* rhombohedral Co2KSbCl8 (R-3, #148): r²SCAN+U+rVV10 Co–Cl nearest-neighbor distance 2.20 Å, Sb–Cl nearest-neighbor distance 2.66 Å, K–Cl nearest-neighbor distance 3.57 Å
* Hf(Se2O5)(SeO4) (Cc): DFT-r2SCAN Se–O nearest-neighbor distance 1.61 Å, Hf–O nearest-neighbor distance 2.02 Å
* bct protactinium: DFT-r2SCAN distance between nearest protactinium atoms 3.18 Å
* triclinic Fe3Mn5Ca4Sr4O24 (P1, #1): r²SCAN+U Mn–O nearest-neighbor distance 1.88 Å, Fe–O nearest-neighbor distance 1.89 Å, Ca–O nearest-neighbor distance 2.39 Å, Sr–O nearest-neighbor distance 2.48 Å
* orthorhombic RhNiFe14 (Cmmm, #65): DFT-r2SCAN distance between nearest iron atoms 2.45 Å, Fe–Ni nearest-neighbor distance 2.50 Å, Fe–Rh nearest-neighbor distance 2.50 Å
* YbBiO4 (P2/c): DFT-r2SCAN Bi–O nearest-neighbor distance 2.04 Å, Yb–O nearest-neighbor distance 2.29 Å
* Cu5ZnAl2 (I41/amd): DFT-r2SCAN Cu–Al nearest-neighbor distance 2.51 Å, distance between nearest copper atoms 2.52 Å, Cu–Zn nearest-neighbor distance 2.53 Å
* orthorhombic dititanium carbide (Pbcn, #60): DFT-r2SCAN Ti–C nearest-neighbor distance 2.12 Å
* ScMn4Pd15 (P4/mmm): DFT-r2SCAN Mn–Pd nearest-neighbor distance 2.75 Å, distance between nearest palladium atoms 2.75 Å, Sc–Pd nearest-neighbor distance 2.77 Å
* C16H32Cl2Ga2N2O2 (P-1): r²SCAN+rVV10 N–H nearest-neighbor distance 1.02 Å, H–C nearest-neighbor distance 1.08 Å, C–O nearest-neighbor distance 1.29 Å, N–C nearest-neighbor distance 1.32 Å, Ga–C nearest-neighbor distance 1.95 Å, Ga–Cl nearest-neighbor distance 2.29 Å
* tetragonal Ga2ZnCoSr (P4/mmm, #123): DFT-r2SCAN Co–Ga nearest-neighbor distance 2.29 Å, Co–Zn nearest-neighbor distance 2.35 Å, Sr–Zn nearest-neighbor distance 3.24 Å
* cubic Sc2Pd2O7 (Fd-3m, #227): DFT-r2SCAN Pd–O nearest-neighbor distance 1.98 Å, Sc–O nearest-neighbor distance 2.12 Å